{"formula": "tetragonal MgZnSi2P4", "sg": "I-4, No. 82", "xc": "G₀W₀@r2SCAN", "G0W0 Fermi surface complexity factor for electrons": 1, "me* (G0W0, lightest direction) [m₀]": 0.32, "G₀W₀ conduction-band effective mass in the heavy-mass direction [m₀]": 0.64, "assured Fermi surface complexity factor for electrons from G0W0": 1, "assured electron DOS mass mde from one-shot GW [m₀]": 0.39}
{"formula": "rhombohedral In2GaCrBr6", "sg": "R-3, No. 148", "xc": "r2SCAN+U+rVV10 shifted to the HSE06 gap", "calculated absorption onset energy minus bandgap [eV]": 0.05, "lowest photon energy with direct absorption coefficient α_dir ≥ 10 μm⁻¹ [eV]": 1.78, "absorption coefficient at 589 nm from direct transitions [per μm]": 29, "η_max of an ideal 0.5 μm thick solar cell (direct transitions only) [%]": 29.3}
{"formula": "GdInS2", "sg": "R-3m", "xc": "HSE06", "calculated Eg [eV]": 1.33}
{"formula": "orthorhombic BaPdP2", "sg": "Cmcm, No. 63", "xc": "PBEsol", "volume per atom [A^3/atom]": 20.3}
{"formula": "orthorhombic CsSmSiS4", "sg": "P2_12_12_1, No. 19", "case": "silicon-on-sulfur antisite, site 4a: 0.12 0.07 0.22", "xc": "HSE06", "remark": "4f levels left out", "(+/2+) level relative to the valence band maximum [eV]": 1.50, "(+/2+) level's depth below the conduction band minimum [eV]": 2.32, "(0/+) level relative to the valence band maximum [eV]": 1.89, "(0/+) level's depth below the conduction band minimum [eV]": 1.93, "(−/0) level relative to the valence band maximum [eV]": 2.82, "(−/0) level's depth below the conduction band minimum [eV]": 1.00}
{"formula": "tetragonal titanium trialuminide", "sg": "I4/mmm, No. 139", "case": "T = 600 K", "xc": "r2SCAN", "median vg (heat carriers, lowest-κ direction) [km/s]": 3.2, "median heat-carrier lifetime in the least thermally conductive direction [ps]": 3.8}
{"formula": "rhombohedral InGa2AlAs4", "sg": "R3m, No. 160", "xc": "HISS", "calculated minimum direct band gap [eV]": 1.409}
{"formula": "tetragonal ordered Hg0.5Zn0.5Te", "sg": "P-4m2, No. 115", "case": "tellurium-on-zinc antisite, at the defect's most favorable μ limit", "xc": "r2SCAN+rVV10 with HSE06 band edges", "remark": "further charges may be stable", "formation energy E_f of the defect with charge +2 for a Fermi level at the top of the valence band [eV]": 1.15, "formation energy E_f of the defect with charge +1 for a Fermi level at the top of the valence band [eV]": 1.16, "formation energy E_f of the defect with charge 0 for a Fermi level at the top of the valence band [eV]": 1.41}